Crystal, Space group, System, Functional, Remark, Result
C22H32N4O4, P-1, -, r2SCAN+rVV10, -, elastic constant (C44) 7.9 GPa; elastic constant (C55) 4.2 GPa; elastic constant (C66) 5.3 GPa; elastic constant (C14) -0.7 GPa; elastic constant (C15) -0.4 GPa; elastic constant (C16) -3.7 GPa
"ZnxCd1−xTe (x = 0.125)/Cd0.4375Mg0.5625Se0.625Te0.375 interface, strained to Zn0.25Cd0.75Te (001)", -, -, HSE06 + SOC, -, electron barrier from the first layer into the second 0.0589 eV; hole barrier from the first layer into the second 0.570 eV; calculated first layer's gap 1.30 eV; calculated second layer's gap 1.93 eV
AgCuHgGeS4, I-4, "Cu vacancy, in the growth that favours it most", r2SCAN with HSE06 band edges, -, formation energy with Fermi level at valence band top (charge 0) 0.92 eV; formation energy with Fermi level at valence band top (charge -1) 0.96 eV
C10H28ClN5O11S, C2, -, r2SCAN+rVV10 shifted to the HSE06 gap, -, refractive index at 589 nm (at 4° from c) 1.54; refractive index at 589 nm (along b) 1.62; refractive index at 589 nm (nearly perpendicular to the bc plane) 1.63
GaSbS3, Pnma, -, r2SCAN+rVV10, -, mean electron mass 0.73 electron masses
CaHfZnSb3, P21/m, -, r2SCAN+rVV10, -, permittivity at 633 nm (ε1) 7.9; permittivity at 633 nm (ε2) 12
Ca5Ga2N4, Cmce, -, r²SCAN, -, net moment 0.1 μB per atom
K3YAs2O6, P-3m1, -, HSE06, -, calculated band gap 4.7 eV
Ta6B4C5, C2/m, -, r²SCAN, -, bulk modulus 318 GPa
cubic zinc indium sulfide, -, Zn monovacancy, HSE06, further charges may be stable, transition level above valence band (+4/+2) 0.96 eV; transition level below conduction band (+4/+2) 1.41 eV; transition level above valence band (+2/-2) 0.96 eV; transition level below conduction band (+2/-2) 1.40 eV
Tb2Co7B3, P6/mmm, -, r²SCAN, -, density 9.17 g/cm³; energy above competing phases 38 meV/atom; states at Fermi level 0.49 per eV per atom
Pd2CoNiSb8, P-1, +0.75% biaxial strain in the (001) plane, SevenNet-0 (machine-learned potential), -, volume 22 Å³ per atom
In3P, R-3m, -, r2SCAN+rVV10, -, elastic constant (C11) 94.4 GPa; elastic constant (C12) 25.9 GPa; elastic constant (C13) 34.8 GPa; elastic constant (C33) 93.1 GPa; elastic constant (C44) 28.2 GPa; elastic constant (C14) 11.2 GPa
SrSn2Bi2As4, P-3m1, -, PBEsol, -, volume 27 Å³ per atom
CdGa4As4S, R3m, at 600 K, r²SCAN, -, lattice thermal conductivity (a) 8.3 W/(m K); lattice thermal conductivity (b) 8.3 W/(m K); lattice thermal conductivity (c) 4.1 W/(m K)
cubic HoHg(110) grown on cubic TiC(100), -, -, r2SCAN+rVV10, -, work of separation 2.35 J/m²; shortest distance across 2.34 Å; contact potential -0.813 eV
glassy Sb17Te67Se16 (at.%), -, -, r2SCAN+rVV10, a learned potential made the glass, density 5.657 g/cm³; Young's modulus 19.755 GPa; mean coordination 2.420; mean bond length 2.804 Å; formation energy 0.030 eV/atom
Sc2TiCu, P4/mmm, -, r²SCAN, -, reflectance (450 nm) 46 %; reflectance (550 nm) 54 %; reflectance (633 nm) 56 %; reflectance (650 nm) 56 %
Rb2PtS2, Immm, "(001) face, outermost layer Rb, subsurface PtS2", r2SCAN+rVV10, "The ionisation energy lies outside the usual range, so it may be wrong", outer atoms move out from slab middle (Rb) -0.20 Å
cesium hexachloroniobate(V), R-3, at a pressure of 8 GPa, GAM, -, lowest optical phonon at the zone centre (negative if imaginary) 78.51 cm⁻¹; mean electronic relative permittivity 4.447; long-wavelength refractive index (mean over directions) 2.109; birefringence (extraordinary less ordinary index) 0.000
ordered SrMg0.5Zn1.5Sn2, P-4m2, -, r²SCAN, -, resistivity times mean free path along worst axis 166 ×10⁻¹⁶ Ω m²
Zr6ZnBi2, P-62m, -, r²SCAN, -, energy of formation -0.4 eV per atom
PtV2O6, P-1, "(1-10) surface, on: cation", r²SCAN, -, adsorption energy of CO on a metal or metalloid ion -0.41 eV; adsorption energy of H2O on a metal or metalloid ion -0.98 eV; adsorption energy of CO on a metal or metalloid ion less that of H2O 0.56 eV
AgZn, I41/amd, -, r²SCAN, -, field gradient Vzz (Ag) -3.52 ×10²¹ V/m²; field gradient's asymmetry (Ag) 0.00; field gradient Vzz (Zn) 0.79 ×10²¹ V/m²; field gradient's asymmetry (Zn) 0.00; quadrupole coupling size (Zn) 2.33 MHz; highest NQR line (Zn) 0.700 MHz
Nb3Al3Si2C4, P-3m1, -, PET-OMat-S (machine-learned potential), -, lowest optical phonon at the zone centre (negative if imaginary) 36.28 cm⁻¹
SiGe, P3m1, "+4.5% biaxial strain in the (0001) plane, other dimensions held", PBEsol, -, lowest optical phonon at the zone centre (negative if imaginary) 56.51 cm⁻¹
Sr2BiGaO6, I4/m, electrons, r2SCAN + SOC, "The undoped crystal's own electrons and holes change the coefficient by 10 μV/K or more up to 10¹⁸ per cm³ at 900 K, and the second set's often at heavier doping and lower temperature too. Those values hang on the gap, and on giving electrons and holes the same relaxation time. r2SCAN usually makes a gap too narrow. HSE06 gives these bands a gap of 1.80 eV", Seebeck coefficient at 300 K (doping 1e+18 per cm³) -355 μV/K; Seebeck coefficient at 300 K (doping 1e+19 per cm³) -170 μV/K; Seebeck coefficient at 300 K (doping 1e+20 per cm³) -50 μV/K
BiPd2F8, C2/m, -, r2SCAN+rVV10, -, log moment slope with log volume 0.67; hydrostatic bulk modulus 36.5 GPa
HfTi2, P6/mmm, -, r²SCAN, -, wavelength (dip in reflectance) 410 nm; reflectance (dip in reflectance) 51 %
Nb2Mn3Ge, R-3m, -, r²SCAN, -, largest spin moment within a sphere 2.95 μB
Ti2AlC, R3m, -, SevenNet-0 (machine-learned potential), -, lowest optical phonon at the zone centre (negative if imaginary) 149.1 cm⁻¹
CuScTe2, C2/m, electrons, r2SCAN + SOC, "The undoped crystal's own electrons and holes change the coefficient by 10 μV/K or more up to 10¹⁹ per cm³ at 300 K, up to 10²⁰ at 600 K and up to 10²⁰ at 900 K, and the second set's often at heavier doping and lower temperature too. Those values, of which some even have their sign reversed, hang on the gap, and on giving electrons and holes the same relaxation time. r2SCAN usually makes a gap too narrow. HSE06 gives these bands a gap of 0.48 eV", "highest power factor over relaxation time (with a coefficient of at least 100 microvolt per K, 300 K) 11 ×10¹⁰ W/(m K² s)"